DFT results

RuCo₂Ag [No. 156]; PBEsol+DMFT; electronic heat capacity coefficient γ 62.88 mJ/(mol K²)
tetragonal perovskite monostrontium ruthenate (SrRuO3) [No. 140], +2% uniaxial strain along [001], other dimensions held; PBEsol+DMFT; electronic heat capacity coefficient γ 39.880 mJ/(mol K²); vs observed: unstrained SrRuO3 (Pnma): Sommerfeld coefficient = 33 mJ/(mol K²)
Co₂PtCu [No. 99], on the lattice of Co2NiCu; PBEsol+DMFT; electronic heat capacity coefficient γ 34.388 mJ/(mol K²)
RuRh₂Zn [No. 123]; PBEsol+DMFT; electronic heat capacity coefficient γ 6.760 mJ/(mol K²)
NbSn2PtSe8 [P2/m]; PBEsol+DMFT; electronic heat capacity coefficient γ 15.50 mJ/(mol K²)
Co₇Ag [No. 42]; PBEsol+DMFT; electronic heat capacity coefficient γ 158.88 mJ/(mol K²)
C8H5NiS5 [P21]; PBEsol+DMFT; electronic heat capacity coefficient γ 18.03 mJ/(mol K²)
columbium carbide (NbC) [No. 187]; PBEsol+DMFT; electronic heat capacity coefficient γ 4.296 mJ/(mol K²); vs observed: NbC (Fm-3m): Sommerfeld coefficient = 2.84 mJ/(mol K²) (nearly stoichiometric, composition closest to 1:1)
TiAl₂ [No. 63]; PBEsol+DMFT; electronic heat capacity coefficient γ 6.432 mJ/(mol K²)
MoCo₂ [No. 63]; PBEsol+DMFT; electronic heat capacity coefficient γ 10.197 mJ/(mol K²)
Ni₆SnSe₂ [No. 107]; PBEsol+DMFT; electronic heat capacity coefficient γ 19.575 mJ/(mol K²)
Co₂AlGe₂ [No. 164], (0001) face, 9.4 Å film; PBEsol+DMFT; electronic heat capacity coefficient γ 4.975 mJ/(mol K²)